Calculated properties

orthorhombic FeNi2 [Cmcm, no. 63] by MACE-MPA-0 (machine-learned potential) -> GH 88.94 GPa, Young's modulus E in the Hill approximation 231.2 GPa, Hill-averaged Poisson ratio 0.300, isotropic aggregate VP 6.056 km/s, speed of sound (shear waves, polycrystal) 3.238 km/s, elastic Debye temperature θD 479.8 K